## GaBi (P4/nmm)
HSE results
bandgap calculated with spin–orbit coupling (SOC): 0.00 eV

## Rh2SbAs (Pmn2_1)
HSE results
bandgap calculated with spin–orbit coupling (SOC): 0.00 eV

## Ta2MnCoIr2Zn2 (P-4m2)
r²SCAN results
bandgap calculated with spin–orbit coupling (SOC): 0.00 eV

## Cd2Sn2Sb3As (C2)
r2SCAN+rVV10 results
bandgap calculated with spin–orbit coupling (SOC): 0.00 eV

## Sr2SnRuO6 (Fm-3m)
r²SCAN results
bandgap calculated with spin–orbit coupling (SOC): 0.00 eV

## Sr2Mn3Bi2O2 (I4/mmm)
r²SCAN results
bandgap calculated with spin–orbit coupling (SOC): 0.00 eV

## Ra4YMn3O12 (R-3m)
r2SCAN+U results
bandgap calculated with spin–orbit coupling (SOC): 0.00 eV

## V12MnSn3 (Pmmm)
r²SCAN results
bandgap calculated with spin–orbit coupling (SOC): 0.00 eV

## La4TaN5 (I4)
HSE results
bandgap calculated with spin–orbit coupling (SOC): 0.00 eV

## CaIrGa (Imma)
r²SCAN results
bandgap calculated with spin–orbit coupling (SOC): 0.00 eV

## ZnO (P6_3mc)
HSE results
computed band gap Eg with spin–orbit coupling (SOC): 2.54 eV
lab value: ZnO (phase not stated): band gap = 3.2 eV (near room temperature)

## Sr6Au5As (Immm)
HSE results
bandgap calculated with spin–orbit coupling (SOC): 0.00 eV

## W3PdB3 (Cmcm)
r²SCAN results
bandgap calculated with spin–orbit coupling (SOC): 0.00 eV

## Pu2AsO2 (P-3m1)
r²SCAN results
bandgap calculated with spin–orbit coupling (SOC): 0.00 eV

## Li3DySb2 (P-3m1)
r²SCAN results
remark: 4f levels left out
bandgap calculated with spin–orbit coupling (SOC): 0.00 eV

## EuAu2 (Imma)
r²SCAN results
bandgap calculated with spin–orbit coupling (SOC): 0.00 eV

## CuInTe2 (R3m)
HSE results
bandgap calculated with spin–orbit coupling (SOC): 0.00 eV
lab value: CuInTe2 (chalcopyrite, I-42d): band gap = 0.95 eV (298 K)

## TlSr7Ag8SiO4(AsO4)7 (Cm)
r2SCANh results
bandgap calculated with spin–orbit coupling (SOC): 2.33 eV
density ρ: 5.63 g/cm^3
signed distance to the hull of all other phases (positive above): 43 meV atom⁻¹

## BiSc17Ir6O36 (P1)
r2SCANh results
bandgap calculated with spin–orbit coupling (SOC): 2.96 eV
density ρ: 6.32 g/cm^3
signed distance to the hull of all other phases (positive above): 66 meV atom⁻¹

## CaxSr1−xSnO3 (x = 0.125) (Pnma), statistically disordered mixed crystal
HSE results
bandgap calculated with spin–orbit coupling (SOC): 3.60 eV
computed direct gap Eg^dir: 3.66 eV
computed band gap bowing parameter: 0.14 eV

## Nb2IrPd (P4/mmm)
r²SCAN results
bandgap calculated with spin–orbit coupling (SOC): 0.00 eV

## LiNbxTa1−xO3 (x = 0.125) (R3c), statistically disordered mixed crystal
HSE results
bandgap calculated with spin–orbit coupling (SOC): 5.17 eV
computed direct gap Eg^dir: 5.27 eV
computed band gap bowing parameter: 1.28 eV
band gap bowing with SOC: 0.95 eV

## Y5Ir4Ag (P4/mmm)
r²SCAN results
bandgap calculated with spin–orbit coupling (SOC): 0.00 eV

## Hf4C2BiTe (P-6m2)
r²SCAN results
bandgap calculated with spin–orbit coupling (SOC): 0.00 eV